tetragonal Li8N2Po in I4_1md, #109 | r2SCAN shifted to the HSE06 gap + SOC | computed blueshift of the absorption onset from the bandgap: 0.05 eV | photon energy at which the direct absorption coefficient reaches 10 μm⁻¹: 3.35 eV | α at 589 nm (direct transitions only): 0.00 per μm | photovoltaic efficiency limit of a 0.5 μm film from direct optical transitions: 10.4 %
orthorhombic Mo4Gd4O11 in Pbam, #55 | r2SCAN+U shifted to the HSE06 gap | computed blueshift of the absorption onset from the bandgap: 0.03 eV | photon energy at which the direct absorption coefficient reaches 10 μm⁻¹: 1.22 eV | α at 589 nm (direct transitions only): 9.4 per μm | photovoltaic efficiency limit of a 0.5 μm film from direct optical transitions: 31.8 %
orthorhombic AgLi2GeF8 in Cmmm, #65 | r2SCAN shifted to the HSE06 gap | computed blueshift of the absorption onset from the bandgap: 0.02 eV | photon energy at which the direct absorption coefficient reaches 10 μm⁻¹: 3.08 eV | α at 589 nm (direct transitions only): 0.00 per μm | photovoltaic efficiency limit of a 0.5 μm film from direct optical transitions: 1.7 %
rhombohedral YNaTeS in R3m, #160 | r2SCAN+rVV10 shifted to the HSE06 gap | computed blueshift of the absorption onset from the bandgap: 1.05 eV | photon energy at which the direct absorption coefficient reaches 10 μm⁻¹: 2.99 eV | α at 589 nm (direct transitions only): 0.00 per μm | photovoltaic efficiency limit of a 0.5 μm film from direct optical transitions: 3.2 %
trigonal Ru2YbO6 in P-31m, #162 | r2SCAN shifted to the HSE06 gap | computed blueshift of the absorption onset from the bandgap: 0.00 eV | photon energy at which the direct absorption coefficient reaches 10 μm⁻¹: 1.03 eV | α at 589 nm (direct transitions only): 28 per μm | photovoltaic efficiency limit of a 0.5 μm film from direct optical transitions: 31.6 %
orthorhombic InMgBr3 in Pnma, #62 | r2SCAN+rVV10 shifted to the HSE06 gap | computed blueshift of the absorption onset from the bandgap: 0.43 eV | photon energy at which the direct absorption coefficient reaches 10 μm⁻¹: 3.73 eV | α at 589 nm (direct transitions only): 0.00 per μm | photovoltaic efficiency limit of a 0.5 μm film from direct optical transitions: 5.0 %
La3AgGeSe7 in P63 | r2SCAN+rVV10 shifted to the HSE06 gap | computed blueshift of the absorption onset from the bandgap: 0.37 eV | photon energy at which the direct absorption coefficient reaches 10 μm⁻¹: 2.93 eV | α at 589 nm (direct transitions only): 0.00 per μm | photovoltaic efficiency limit of a 0.5 μm film from direct optical transitions: 9.5 %
Ac2CuAlO6 in P4/mmm | r2SCAN shifted to the HSE06 gap | computed blueshift of the absorption onset from the bandgap: 0.33 eV | photon energy at which the direct absorption coefficient reaches 10 μm⁻¹: 2.32 eV | α at 589 nm (direct transitions only): 0.00 per μm | photovoltaic efficiency limit of a 0.5 μm film from direct optical transitions: 14.2 %